{"compound": "monoclinic Pd₅CoC₂", "space_group": "C2", "method": "HSE03", "volume of the conventional unit cell [Å³]": 198.4, "number of atoms in the cell": 16}
{"compound": "orthorhombic Ti₅H", "space_group": "Cmmm", "method": "DFT (r2SCAN)", "cell volume V [Å³]": 355.7, "number of atoms in the cell": 24, "volume per atom [Å³]": 14.82}
{"compound": "hexagonal Pd₆ZnTa", "space_group": "P6̄m2", "method": "DFT (PBEsol)", "unit-cell volume (8 atoms) [Å³]": 116.9}
{"compound": "Hf4ZrBN4", "space_group": "I4/m", "method": "revTPSS", "unit cell volume [Å³]": 240.3, "number of formula units Z": 2}
{"compound": "wurtzite CuH", "method": "PBE0", "unit cell volume [Å³]": 32.44, "number of atoms in the cell": 4, "volume per atom [Å³]": 8.110}
{"compound": "Hf", "space_group": "P6/mmm", "method": "LAK", "unit cell volume (3 atoms) [Å³]": 69.30}
{"compound": "monoclinic RuPr₂LiO₆", "space_group": "P2₁/c", "method": "DFT (r2SCAN)", "cell volume [Å³]": 243.2, "number of atoms in the cell": 20}
{"compound": "B2 CoFe", "method": "DFT (r2SCAN)", "unit cell volume (2 atoms) [Å³]": 22.86}
{"compound": "trigonal Mn₂RbCs₃Br₉", "space_group": "P3̄m1", "method": "r²SCAN+U+rVV10", "unit cell volume [Å³]": 537.0, "number of atoms in the cell": 15, "volume per atom [Å³]": 35.80}
{"compound": "monoclinic C₁₃H₈BrNOS", "space_group": "P2₁", "method": "r²SCAN+rVV10", "unit-cell volume (Z = 2) [Å³]": 552.5}
{"compound": "MgTe", "space_group": "F-43m", "method": "MACE-MPA-0 (machine-learned potential)", "volume of the unit cell [Å³]": 273.2, "number of formula units Z": 4}
{"compound": "BaSrPt2O6", "space_group": "P-6m2", "method": "MACE-MPA-0+D3(BJ) (machine-learned potential)", "conventional cell volume (10 atoms) [Å³]": 149.7}